Q: What does hybrid DFT (HSE06) give for O₄SbV [Pbcn]?
A: The unit cell volume (24 atoms) is 327.2 Å³ and the volume per atom is 13.63 Å³.

Q: What does SCAN give for Sb [P63/mmc]?
A: The unit cell volume (2 atoms) is 52.72 Å³.

Task: estimate the DFT (PBEsol) result for B27-titanium monoboride.
Answer: unit cell volume (8 atoms) 83.27 Å³

Task: estimate the DFT (PBEsol) result for Ba₂HfO₆Pb [P4/mmm].
Answer: unit cell volume (Z = 1) 149.0 Å³

Task: estimate the PBE+D3(BJ) result for strontium disilicide [P6/mmm].
Answer: unit cell volume 66.18 Å³, number of atoms in the cell 3 and volume per atom 22.06 Å³

Task: estimate the SevenNet-l3i5 (machine-learned potential) result for O₆Pb₂SnZr [P4mm].
Answer: unit cell volume 147.2 Å³, number of formula units Z 1 and volume per atom 14.72 Å³

Q: What does DFT (r2SCAN) give for Mg₃Pd₂Sc [Pmc2₁]?
A: The unit cell volume (12 atoms) is 225.6 Å³.

Task: estimate the TPSS result for AgCoRu [Pmm2].
Answer: unit cell volume (6 atoms) 83.53 Å³ and volume per atom 13.92 Å³

Task: estimate the r²SCAN+D4 result for Sb2Te3 [P-3c1].
Answer: unit cell volume (Z = 14) 2416 Å³ and volume per atom 34.51 Å³

Task: estimate the DFT (r2SCAN) result for Be₃N₄Y₂ [Fmmm].
Answer: unit cell volume (36 atoms) 397.1 Å³

Task: estimate the DFT (r2SCAN) result for MnFe6Ga6 [Immm].
Answer: unit cell volume (26 atoms) 356.5 Å³

Q: What does r²SCAN+rVV10 give for CdFKSe [P6₃mc]?
A: The unit cell volume (8 atoms) is 197.6 Å³.

Q: What does DFT (PBE) give for N₃V₄Zr₂ [P4̄2₁m]?
A: The unit cell volume (18 atoms) is 219.6 Å³.

Q: What does DFT (r2SCAN) give for Pd₂SbSc [Fm3̄m]?
A: The unit cell volume (16 atoms) is 283.3 Å³.

Task: estimate the DFT (r2SCAN) result for Mg₃Pt₂Rh [P4/mmm].
Answer: unit cell volume 90.70 Å³, number of formula units Z 1 and volume per atom 15.12 Å³

Task: estimate the DFT (PBEsol) result for AuLa₃ [P6₃/mmc].
Answer: unit cell volume 225.7 Å³ and number of formula units Z 2